PBEsol predicts that HfZrNi4 (space group P-3m1) has a unit-cell volume (12 atoms) of 160.7 Å³.
PBEsol gives Sr3Sc3Ge2NbO14 (space group P321) a conventional cell volume (23 atoms) of 323.1 Å³.
HSE06 gives BaSrScBiO6 (space group R3) a unit cell volume (hexagonal axes, 30 atoms) of 427.0 Å³.
PET-OMAD-S (machine-learned potential) gives α-Ta5Si3 (space group I4/mcm) a cell volume (Z = 4) of 500.0 Å³.
r2SCAN predicts that NaLuW2O8 (space group I-4) has a unit cell volume (24 atoms) of 295.4 Å³ and a volume per atom of 12.31 Å³.
PBEsol predicts that AgRbSn2O3 (space group R-3m) has a unit cell volume (hexagonal axes) of 415.5 Å³ and a number of formula units Z of 3.
rev-vdW-DF2 gives MgPt2In (space group P4/mmm) a cell volume V (4 atoms) of 66.56 Å³.
LDA+U gives Sr2CdZnO2S2 (space group P3m1) a unit-cell volume of 152.7 Å³, a number of formula units Z of 1 and a volume per atom of 19.09 Å³.
PET-MAD-S 1.6 (machine-learned potential) gives NbWC2 (space group P4/mmm) a unit cell volume (4 atoms) of 43.28 Å³ and a volume per atom of 10.82 Å³.
PET-OMat-S (machine-learned potential) gives Nb3InO9 (space group P6mm) a conventional cell volume of 199.7 Å³, a number of formula units Z of 1 and a volume per atom of 15.36 Å³.
SOGGA predicts that LiSrSb (space group P4/nmm) has a unit cell volume of 160.6 Å³, a number of atoms in the cell of 6 and a volume per atom of 26.77 Å³.
r2SCAN predicts that Ba4Ru3OsO12 (space group R-3m) has a unit cell volume (hexagonal axes) of 814.2 Å³ and a number of atoms in the cell of 60.
r2SCAN predicts that rock salt CdTe (space group Fm-3m) has a conventional cell volume (Z = 4) of 225.0 Å³ and a volume per atom of 28.13 Å³.
PBE gives IrRhCu6 (space group P-6m2) a volume of the conventional unit cell of 101.5 Å³ and a number of formula units Z of 1.
PBE predicts that CaH2 (space group P4_2/mnm) has a unit cell volume (6 atoms) of 94.41 Å³.
BLYP predicts that Ga2NAs (space group R3m) has a volume of the unit cell (hexagonal axes, 12 atoms) of 224.8 Å³.